Simulation summary

orthorhombic SbAs3Se6 (Pmc2_1) was studied in SOGGA (remark: doubtful: it includes the strain energy of another functional's geometry), where its mixing energy relative to Sb2Se3 and As2Se3 in the Pnma structure equals 7.506 meV atom⁻¹.